Computed values

CuAu$_2$Pd$_5$ [I4/mmm] | DFT (r2SCAN) | cell volume (16 atoms) 242.9 Å³